[PET-OMat-S (machine-learned potential)] rhombohedral SnZrBr6 (R-3): unit-cell volume (hexagonal axes) = 827.8 Å³, number of atoms in the cell = 24
[MACE-MPA-0 (machine-learned potential)] tetragonal TlGaSe2 (I4/mcm): unit cell volume (16 atoms) = 448.0 Å³
[GGA-PBEsol] orthorhombic RbAg2Cl3 (Immm): unit cell volume = 309.5 Å³, number of formula units Z = 2
[r2SCAN+rVV10] orthorhombic BaSiOS2 (Ama2): unit cell volume (Z = 4) = 471.2 Å³
[MACE-MPA-0 (machine-learned potential)] tetragonal MgIrAgIn (P-42m): unit cell volume (16 atoms) = 278.7 Å³, volume per atom = 17.42 Å³
[GGA-PBEsol] orthorhombic MnFeNiO4 (Imma): volume of the unit cell (28 atoms) = 275.8 Å³
[r2SCAN meta-GGA] Mg2BN2Cl (R-3m): unit cell volume (hexagonal axes, 18 atoms) = 241.7 Å³, volume per atom = 13.43 Å³
[SevenNet-0 (machine-learned potential)] orthorhombic ScRu2As2 (Fmmm): cell volume = 338.6 Å³, number of formula units Z = 4, volume per atom = 16.93 Å³